Formula; Symmetry; Case; Method; Remark; Result
MgTi2O2(PO4)2; P21/c; Ti_Mg center; r²SCAN with HSE06 band edges; further charges may be stable; "trap level Et − Ev (+2/+1) 3.07 eV; trap depth Ec − Et (+2/+1) 1.99 eV; trap level Et − Ev (+1/0) 4.24 eV"
andalusite (Al2SiO5); -; V_Si center; r²SCAN with HSE06 band edges; further charges may be stable; "trap level Et − Ev (+2/+1) 1.11 eV; trap depth Ec − Et (+2/+1) 5.71 eV; trap level Et − Ev (+1/0) 2.10 eV; trap depth Ec − Et (+1/0) 4.73 eV; trap level Et − Ev (0/-1) 2.99 eV; trap depth Ec − Et (0/-1) 3.84 eV"
MgCd4S5; I-4; V_S center, 2c lattice site at (0, 0.5, 0.25) in reduced coordinates; DD-RSH-CAM; -; "trap level Et − Ev (+2/0) 1.92 eV; trap depth Ec − Et (+2/0) 1.33 eV"
wurtz-stannite AgCd2GaS4; -; Cd_Ag center; r²SCAN with HSE06 band edges; further charges may be stable; "trap level Et − Ev (+1/0) 2.19 eV; trap depth Ec − Et (+1/0) 0.03 eV"
Cu2ZnSnSeS3; P1; Al_Zn center; HSE06 hybrid DFT; -; "trap level Et − Ev (+1/0) 1.14 eV; trap depth Ec − Et (+1/0) 0.01 eV"
Li8PbO6; R-3; V_O center; DD-RSH-CAM; further charges may be stable; "trap level Et − Ev (+2/0) 3.25 eV; trap depth Ec − Et (+2/0) 2.60 eV"
BaGa2Ge2O8; P21/c; O_i center; r²SCAN with HSE06 band edges; -; "trap level Et − Ev (-1/-2) 3.45 eV; trap depth Ec − Et (-1/-2) 1.87 eV"
orthorhombic LaRhO3; -; F_O center, crystallographic site 8d, x/a = 0.2, y/b = 0.55, z/c = 0.7; HSE06 hybrid DFT; further charges may be stable; "trap level Et − Ev (+1/0) 1.56 eV; trap depth Ec − Et (+1/0) 0.57 eV"
BaAg2S2; P-3m1; interstitial Ag; HSE06 hybrid DFT; -; "trap level Et − Ev (+1/0) 1.95 eV; trap depth Ec − Et (+1/0) 0.01 eV"
Mg5CdS6; C2/m; Cd_S center, 4i site at (0.24, 0, 0.76); DD-RSH-CAM; further charges may be stable; "trap level Et − Ev (-1/-2) 3.60 eV; trap depth Ec − Et (-1/-2) 0.09 eV"
Si2N2O; Cmc21; Al on Si's site next to N on O's site; PBE0; -; "trap level Et − Ev (0/-1) 1.87 eV; trap level Et − Ev (-1/-2) 3.93 eV"
Ba3Ir(CN)3; P63/m; O_N center; r²SCAN with HSE06 band edges; further charges may be stable; trap level Et − Ev (+1/-1) 0.86 eV
YScO3; Pnma; N on O's site, site 8d at 0.19 0.57 0.69; HSE06 hybrid DFT; further charges may be stable; "trap level Et − Ev (+3/+2) 1.19 eV; trap depth Ec − Et (+3/+2) 5.14 eV; trap level Et − Ev (+2/+1) 1.66 eV; trap depth Ec − Et (+2/+1) 4.67 eV; trap level Et − Ev (+1/0) 2.00 eV; trap depth Ec − Et (+1/0) 4.33 eV"
Na3As; P63/mmc; Ca on Na's site, site 4f at 1/3 2/3 0.58; DD-RSH-CAM; further charges may be stable; "trap level Et − Ev (+1/0) 1.07 eV; trap depth Ec − Et (+1/0) 0.00 eV"
Pb2ZrTiO6; R3m; P_Ti center; DD-RSH-CAM; -; "trap level Et − Ev (+1/0) 2.91 eV; trap depth Ec − Et (+1/0) 1.45 eV"
BaSi2P2; P42mc; S_P center; HSE06 hybrid DFT; further charges may be stable; "trap level Et − Ev (+1/-1) 1.29 eV; trap depth Ec − Et (+1/-1) 0.05 eV"
HgInAsSe; R3m; V_As center; HSE06 hybrid DFT; -; "trap level Et − Ev (+3/+2) 0.18 eV; trap depth Ec − Et (+3/+2) 0.03 eV; trap level Et − Ev (+2/+1) 0.19 eV; trap depth Ec − Et (+2/+1) 0.01 eV"
Ba3(AsO4)2; R-3m; interstitial O; HSE06 hybrid DFT; further charges may be stable; "trap level Et − Ev (+2/+1) 0.83 eV; trap depth Ec − Et (+2/+1) 5.45 eV; trap level Et − Ev (+1/0) 1.41 eV; trap depth Ec − Et (+1/0) 4.87 eV; trap level Et − Ev (0/-2) 3.10 eV; trap depth Ec − Et (0/-2) 3.18 eV"
AgSbF6; Ia-3; S on F's site; HSE06 hybrid DFT; -; "trap level Et − Ev (+1/0) 0.70 eV; trap depth Ec − Et (+1/0) 3.03 eV; trap level Et − Ev (0/-1) 2.18 eV; trap depth Ec − Et (0/-1) 1.55 eV"
Sb2(SO4)3; P21/c; Zr_Sb center, at (0.12, 0.2, 0.44) on a 4e lattice site; r²SCAN with HSE06 band edges; -; "trap level Et − Ev (+1/0) 4.16 eV; trap depth Ec − Et (+1/0) 1.42 eV; trap level Et − Ev (0/-1) 4.66 eV; trap depth Ec − Et (0/-1) 0.92 eV"
LuNbO4; P2/c; H_i center; DD-RSH-CAM; -; "trap level Et − Ev (+1/0) 4.44 eV; trap depth Ec − Et (+1/0) 1.58 eV; trap level Et − Ev (0/-1) 5.03 eV; trap depth Ec − Et (0/-1) 0.99 eV"
MgO; Fm-3m; N on O's site next to N on O's site; PBE0; N_O–N_O(+4) may not be converged; trap level Et − Ev (+4/+3) 0.57 eV
monoclinic HfO2; P21/c; Nb on Hf's site next to interstitial H; PBE0; -; "trap level Et − Ev (+2/+1) 3.90 eV; trap level Et − Ev (+1/0) 3.95 eV; trap level Et − Ev (0/-1) 4.65 eV; trap level Et − Ev (-1/-2) 5.39 eV"
La6WO12; R-3; Gd_La center; HSE06 hybrid DFT; "further charges may be stable; 4f levels left out"; "trap level Et − Ev (+2/0) 0.93 eV; trap depth Ec − Et (+2/0) 3.64 eV"
diamond (C); -; Sn_C center; HSE06 hybrid DFT; -; "trap level Et − Ev (+1/0) 0.24 eV; trap depth Ec − Et (+1/0) 5.07 eV"
a-Ga40O60; -; Nb_Ga center, mean value for the sites sampled; r2SCAN meta-GGA; "the same calculation in HSE06 failed its lab check; a learned potential made the glass"; "trap level Et − Ev (+2/+1) 2.53 eV; trap level Et − Ev (+1/0) 2.94 eV; trap level Et − Ev (0/-1) 3.42 eV; trap level Et − Ev (+2/0) 2.67 eV"
a-O71.43Ta28.57; -; Hf_Ta center, mean value for the sites sampled; HSE06 hybrid DFT; "this method failed its lab check; a learned potential made the glass"; "trap level Et − Ev (0/-1) 0.93 eV; trap depth Ec − Et (0/-1) 3.96 eV"
Cs2ZrF6; P-3m1; F vacancy; HSE06 hybrid DFT; -; "trap level Et − Ev (+1/0) 7.24 eV; trap depth Ec − Et (+1/0) 1.98 eV; trap level Et − Ev (0/-1) 8.73 eV; trap depth Ec − Et (0/-1) 0.49 eV"
Ba3Sb2S7; C2/c; Cl on S's site, site 8f at 0.25 0.1 0.63; DD-RSH-CAM; -; "trap level Et − Ev (+1/-1) 1.61 eV; trap depth Ec − Et (+1/-1) 1.68 eV"
Sr(SCN)2; C2/c; S_i center; DD-RSH-CAM; -; "trap level Et − Ev (-1/-2) 4.37 eV; trap depth Ec − Et (-1/-2) 2.15 eV"
orthorhombic SiAs2; -; H_i center; r²SCAN+rVV10 with HSE06 band edges; -; "trap level Et − Ev (+1/-1) 0.76 eV; trap depth Ec − Et (+1/-1) 0.74 eV"
BaP4Te2; Pnma; S_P center, 4c lattice site at (0.1, 0.25, 0.67) in reduced coordinates; r²SCAN+rVV10 with HSE06 band edges; further charges may be stable; "trap level Et − Ev (+1/-1) 0.95 eV; trap depth Ec − Et (+1/-1) 0.75 eV"